PdFe4V (space group F-43m, no. 216); DFT (r2SCAN); mean Bader basin volume (V): 11.2 Å³; mean Bader basin volume (Fe): 12.1 Å³; mean Bader basin volume (Pd): 17.9 Å³
GaBa3N3 (space group P63/m, no. 176); hybrid DFT (HSE06); lattice thermal conductivity in its best direction at 300 K by the Boltzmann equation in HSE06: 3.18 W/(m K)
ordered Cs0.5Rb1.5FeO2 (space group Amm2, no. 38); hybrid DFT (HSE06); largest spin moment on one atom: 2.987 μB
UPbRb2Te4 (space group P2/m, no. 10); r2SCAN+rVV10; energy above hull: 0.0 meV/atom; cohesive energy: 3.65 eV/atom; density: 6.03 g/cm³; formation energy with spin-orbit coupling: -1.021 eV/atom
AlGa2MgBa (space group I-4m2, no. 119); DFT (r2SCAN); interband ε2 (0.5 eV): 31; interband ε2 (0.75 eV): 28; interband ε2 (1 eV): 25; interband ε2 (1.25 eV): 23; interband ε2 (1.5 eV): 22; interband ε2 (2 eV): 22
LiAcBiH (space group P3m1); DFT (r2SCAN); nearest neighbours (Li–H): 1.95 Å; nearest neighbours (Ac–H): 2.69 Å; nearest neighbours (Li–Bi): 2.70 Å
Ti2CH2 (space group P-3m1); optB86b-vdW; density: 4.41 g/cm³; energy above competing phases: -102 meV/atom; states at Fermi level: 0.18 per eV per atom
K4Pu3HfS8 (space group R-3m); r2SCAN+rVV10; mean Bader charge (K): 0.80 e; mean Bader charge (Pu): 1.72 e; mean Bader charge (Hf): 2.23 e; mean Bader charge (S): -1.32 e
Ba2MgHgO4 (space group P2/m); M06; calculated smallest direct gap: 3.951 eV
PdCoO2(01−12) (delafossite type) with a Pt(111) overlayer; r2SCAN+rVV10; work of separation: 2.22 J/m²; work of adhesion (at most twice the metal's surface energy): 2.22 J/m²; contact angle: 87 degrees; spacing: 1.89 Å
HfTlLiF6 (space group P312, no. 149); DFT (PBEsol); lowest optical phonon at the zone centre (negative if imaginary): 45.17 cm⁻¹
Ce2I3Cl2 (space group C2/m, no. 12); r2SCAN+U; hole mass (along a): 23 m_e; hole mass (along b): 23 m_e
CuAgIn4 (space group P4/mmm); SevenNet-l3i5 (machine-learned potential); volume: 23.8 Å³ per atom
Nb3Ta4Te14 (space group P3, no. 143); r2SCAN+rVV10; barrier to sliding: 2.37 meV/Å²; barrier to sliding, at the harder gap if there are two: 2.37 meV/Å²
C12H16MoO7P (space group P-1); r2SCAN+rVV10; electron density of states mass: 15 m_e; effective density of conduction states at 300 K: 1.4e+21 per cm³; distance to the next conduction band: 0.30 eV; hole mass: 39 m_e; hole density of states mass: 13 m_e; effective density of valence states at 300 K: 1.1e+21 per cm³
PaCeTe4 (space group Imm2, no. 44); r2SCAN+rVV10; electrons per atom (filled shells, Ce 5d): 2.0; electrons per atom (filled shells, Ce 4f): 1.2; band centre from the Fermi level (filled shells, Ce 4f): -0.61 eV; electrons per atom (filled shells, Pa 6d): 2.8; electrons per atom (filled shells, Pa 5f): 1.8; band centre from the Fermi level (filled shells, Pa 5f): -1.32 eV